When hexagonal intermetallic SrIrAl9 (P6_3/mmc) is calculated with r2SCAN meta-GGA, the worst-axis ρ_0λ is 21.9 ×10⁻¹⁶ Ω m².

We ran r2SCAN meta-GGA on Ti3MnRu2Al3 (P-62m) and found that its worst-axis ρ_0λ is 31.4 ×10⁻¹⁶ Ω m².

When tetragonal intermetallic HfAgAu (I4mm) is calculated with r2SCAN meta-GGA, the worst-axis ρ_0λ is 31.9 ×10⁻¹⁶ Ω m² and the transport spin polarisation is -2 %.

We ran r2SCAN meta-GGA on monoclinic intermetallic Zr8Co2Rh (C2/m) and found that its worst-axis ρ_0λ is 31.0 ×10⁻¹⁶ Ω m².

When orthorhombic intermetallic LaCuZn3 (Cmcm) is calculated with r2SCAN meta-GGA, the worst-axis ρ_0λ is 19.8 ×10⁻¹⁶ Ω m².

When monoclinic Mg2CoSi2 (magnesium cobalt silicide) (C2/m) is calculated with r2SCAN meta-GGA, the worst-axis ρ_0λ is 26.6 ×10⁻¹⁶ Ω m².

When monoclinic intermetallic La5Zn4 (C2/m) is calculated with r2SCAN meta-GGA, the worst-axis ρ_0λ is 40.5 ×10⁻¹⁶ Ω m².

We ran r2SCAN+rVV10 on orthorhombic Rb2SrInSb2 (rubidium strontium indium antimonide) (Ibam) and found that its worst-axis ρ_0λ is 407 ×10⁻¹⁶ Ω m².

We ran r2SCAN+rVV10 on LaPd2Bi2 (P4/nmm) and found that its worst-axis ρ_0λ is 30.0 ×10⁻¹⁶ Ω m².

When tetragonal intermetallic Pd9Pt2Ag (P4/mmm) is calculated with r2SCAN meta-GGA, the worst-axis ρ_0λ is 9.26 ×10⁻¹⁶ Ω m² and the transport spin polarisation is 13 %.

When Ni7Pt5 (P2) is calculated with r2SCAN meta-GGA, the worst-axis ρ_0λ is 12.3 ×10⁻¹⁶ Ω m² and the transport spin polarisation is 22 %.

We ran r2SCAN meta-GGA on NpCoC2 (Amm2) and found that its worst-axis ρ_0λ is 94.2 ×10⁻¹⁶ Ω m².

When orthorhombic intermetallic LaRhAu (Pmma) is calculated with r2SCAN meta-GGA, the worst-axis ρ_0λ is 23.0 ×10⁻¹⁶ Ω m².

When hexagonal Tb5Ge3B (P6_3/mcm) is calculated with r2SCAN meta-GGA, the worst-axis ρ_0λ is 48.3 ×10⁻¹⁶ Ω m².

We ran r2SCAN meta-GGA on tetragonal intermetallic SrMg9Au2 (I4_1/amd) and found that its worst-axis ρ_0λ is 35.6 ×10⁻¹⁶ Ω m².

We ran r2SCAN meta-GGA on monoclinic V6NS2 (C2/m) and found that its worst-axis ρ_0λ is 18.6 ×10⁻¹⁶ Ω m².

When orthorhombic intermetallic BaLaNi2 (Amm2) is calculated with r2SCAN meta-GGA, the worst-axis ρ_0λ is 28.7 ×10⁻¹⁶ Ω m².

We ran r2SCAN meta-GGA on monoclinic intermetallic Cu11Al9 (P2/m) and found that its worst-axis ρ_0λ is 18.4 ×10⁻¹⁶ Ω m².

We ran r2SCAN meta-GGA on monoclinic Y6Ge2As3Se (C2/m) and found that its worst-axis ρ_0λ is 66.0 ×10⁻¹⁶ Ω m².

When tetragonal Ca2Pd5P2 (calcium palladium phosphide) (P4/mmm) is calculated with r2SCAN meta-GGA, the worst-axis ρ_0λ is 30.2 ×10⁻¹⁶ Ω m².

We ran r2SCAN meta-GGA on tetragonal LaRh5SnP2 (lanthanum rhodium tin phosphide) (P4/mmm) and found that its worst-axis ρ_0λ is 23.0 ×10⁻¹⁶ Ω m².

When tetragonal Sr2Pd4Bi3As (strontium palladium bismuth arsenide) (P-4m2) is calculated with r2SCAN meta-GGA, the worst-axis ρ_0λ is 76.5 ×10⁻¹⁶ Ω m².

We ran r2SCAN meta-GGA on La2Mg3Co2Al (Cm) and found that its worst-axis ρ_0λ is 27.3 ×10⁻¹⁶ Ω m².

We ran r2SCAN meta-GGA on trigonal MgCu2P2 (magnesium copper phosphide) (P-3m1) and found that its worst-axis ρ_0λ is 20.4 ×10⁻¹⁶ Ω m².